Calculated properties

r2SCAN meta-GGA gives La2Au3Al (Fmmm) a C_abs/V of a small sphere in water (400–700 nm) of 31 μm²/μm³ and a C_abs/V of a small sphere in water (700–1350 nm) of 5.2 μm²/μm³. r2SCAN meta-GGA gives Ga2ZnAg3 (#59) a C_abs/V of a small sphere in water (400–700 nm) of 9.9 μm²/μm³ and a C_abs/V of a small sphere in water (700–1350 nm) of 2.7 μm²/μm³. r2SCAN meta-GGA predicts that Sn3InSr4 (#25) has a C_abs/V of a small sphere in water (400–700 nm) of 13 μm²/μm³ and a C_abs/V of a small sphere in water (700–1350 nm) of 5.2 μm²/μm³. r2SCAN meta-GGA gives AlGaAg2Ba (#44) a C_abs/V of a small sphere in water (400–700 nm) of 21 μm²/μm³ and a C_abs/V of a small sphere in water (700–1350 nm) of 4.5 μm²/μm³. r2SCAN meta-GGA predicts that Mo5Ti (#12) has a C_abs/V of a small sphere in water (400–700 nm) of 9.8 μm²/μm³ and a C_abs/V of a small sphere in water (700–1350 nm) of 3.5 μm²/μm³. r2SCAN meta-GGA gives Ga2AuBaGe (#99) a C_abs/V of a small sphere in water (400–700 nm) of 17 μm²/μm³ and a C_abs/V of a small sphere in water (700–1350 nm) of 5.5 μm²/μm³. r2SCAN meta-GGA gives Hf8C2O (C2/m) a C_abs/V of a small sphere in water (400–700 nm) of 16 μm²/μm³ and a C_abs/V of a small sphere in water (700–1350 nm) of 6.6 μm²/μm³. r2SCAN meta-GGA gives IrYB4 (#65) a C_abs/V of a small sphere in water (400–700 nm) of 9.6 μm²/μm³ and a C_abs/V of a small sphere in water (700–1350 nm) of 8.6 μm²/μm³. r2SCAN meta-GGA gives Al4Ga2NiLa (#123) a C_abs/V of a small sphere in water (400–700 nm) of 11 μm²/μm³ and a C_abs/V of a small sphere in water (700–1350 nm) of 5.2 μm²/μm³. r2SCAN meta-GGA predicts that Cu2ScY (#38) has a C_abs/V of a small sphere in water (400–700 nm) of 26 μm²/μm³ and a C_abs/V of a small sphere in water (700–1350 nm) of 5.7 μm²/μm³. r2SCAN meta-GGA predicts that GaAg2Mg5 (#55) has a C_abs/V of a small sphere in water (400–700 nm) of 8.6 μm²/μm³ and a C_abs/V of a small sphere in water (700–1350 nm) of 2.1 μm²/μm³. r2SCAN meta-GGA gives GaPtZr2 (#11) a C_abs/V of a small sphere in water (400–700 nm) of 17 μm²/μm³ and a C_abs/V of a small sphere in water (700–1350 nm) of 5.7 μm²/μm³. r2SCAN meta-GGA predicts that Ga2Ir3Ta (#123) has a C_abs/V of a small sphere in water (400–700 nm) of 13 μm²/μm³ and a C_abs/V of a small sphere in water (700–1350 nm) of 7.3 μm²/μm³. r2SCAN meta-GGA predicts that Ag2Sc2Y (#63) has a C_abs/V of a small sphere in water (400–700 nm) of 27 μm²/μm³ and a C_abs/V of a small sphere in water (700–1350 nm) of 8.2 μm²/μm³. r2SCAN meta-GGA gives YbAlB4 (Cmmm) a C_abs/V of a small sphere in water (400–700 nm) of 19 μm²/μm³ and a C_abs/V of a small sphere in water (700–1350 nm) of 5.9 μm²/μm³. r2SCAN meta-GGA predicts that Pt2VMg (#123) has a C_abs/V of a small sphere in water (400–700 nm) of 15 μm²/μm³ and a C_abs/V of a small sphere in water (700–1350 nm) of 3.8 μm²/μm³. r2SCAN meta-GGA gives NiCrV2 (#123) a C_abs/V of a small sphere in water (400–700 nm) of 8.4 μm²/μm³ and a C_abs/V of a small sphere in water (700–1350 nm) of 4.6 μm²/μm³. r2SCAN meta-GGA gives Pt2ZnO6 (#162) a C_abs/V of a small sphere in water (400–700 nm) of 7.1 μm²/μm³ and a C_abs/V of a small sphere in water (700–1350 nm) of 11 μm²/μm³. r2SCAN meta-GGA gives Ir4La2Ge3Sb (#115) a C_abs/V of a small sphere in water (400–700 nm) of 16 μm²/μm³ and a C_abs/V of a small sphere in water (700–1350 nm) of 5.7 μm²/μm³. r2SCAN meta-GGA predicts that Sr2CaAu4Al3 (P-4m2) has a C_abs/V of a small sphere in water (400–700 nm) of 26 μm²/μm³ and a C_abs/V of a small sphere in water (700–1350 nm) of 4.7 μm²/μm³. r2SCAN meta-GGA gives In3CuPd12 (#123) a C_abs/V of a small sphere in water (400–700 nm) of 19 μm²/μm³ and a C_abs/V of a small sphere in water (700–1350 nm) of 4.8 μm²/μm³. r2SCAN meta-GGA gives WGeAs (#12) a C_abs/V of a small sphere in water (400–700 nm) of 6.1 μm²/μm³ and a C_abs/V of a small sphere in water (700–1350 nm) of 2.9 μm²/μm³. r2SCAN meta-GGA predicts that WTa3B4 (#38) has a C_abs/V of a small sphere in water (400–700 nm) of 15 μm²/μm³ and a C_abs/V of a small sphere in water (700–1350 nm) of 5.0 μm²/μm³. r2SCAN meta-GGA gives Sn2AuNiBa (#129) a C_abs/V of a small sphere in water (400–700 nm) of 25 μm²/μm³ and a C_abs/V of a small sphere in water (700–1350 nm) of 6.1 μm²/μm³. r2SCAN meta-GGA predicts that Sn3Zn3Sr (#166) has a C_abs/V of a small sphere in water (400–700 nm) of 10 μm²/μm³ and a C_abs/V of a small sphere in water (700–1350 nm) of 3.4 μm²/μm³. r2SCAN meta-GGA predicts that Ga3RhCa2 (#194) has a C_abs/V of a small sphere in water (400–700 nm) of 16 μm²/μm³ and a C_abs/V of a small sphere in water (700–1350 nm) of 6.1 μm²/μm³. r2SCAN meta-GGA gives Ni3ScP2 (#12) a C_abs/V of a small sphere in water (400–700 nm) of 16 μm²/μm³ and a C_abs/V of a small sphere in water (700–1350 nm) of 5.8 μm²/μm³. r2SCAN meta-GGA gives ZnZrSc4 (#123) a C_abs/V of a small sphere in water (400–700 nm) of 22 μm²/μm³ and a C_abs/V of a small sphere in water (700–1350 nm) of 6.0 μm²/μm³. r2SCAN meta-GGA predicts that Zn4Au3PtSr2 (#115) has a C_abs/V of a small sphere in water (400–700 nm) of 24 μm²/μm³ and a C_abs/V of a small sphere in water (700–1350 nm) of 4.3 μm²/μm³. r2SCAN meta-GGA predicts that AuCuSi (#69) has a C_abs/V of a small sphere in water (400–700 nm) of 14 μm²/μm³ and a C_abs/V of a small sphere in water (700–1350 nm) of 3.9 μm²/μm³. r2SCAN meta-GGA predicts that Ga2AuMgSr (#44) has a C_abs/V of a small sphere in water (400–700 nm) of 15 μm²/μm³ and a C_abs/V of a small sphere in water (700–1350 nm) of 6.6 μm²/μm³. r2SCAN meta-GGA predicts that FeMgLa2C (#123) has a C_abs/V of a small sphere in water (400–700 nm) of 19 μm²/μm³ and a C_abs/V of a small sphere in water (700–1350 nm) of 6.5 μm²/μm³.